Simulation summary

Q: What does DFT-r2SCAN give for PtNb₂Ta₅ (space group C2/m)?
A: The C44 is 56.3 GPa, the C55 is 80.6 GPa, the C66 is 70.7 GPa, the C15 is 8.5 GPa, the C25 is -8.4 GPa and the C35 is 1.8 GPa.